SevenNet-l3i5 (machine-learned potential) predicts that BaPbZr2O6 (R3) has a unit cell volume (hexagonal axes, Z = 3) of 499.6 Å³.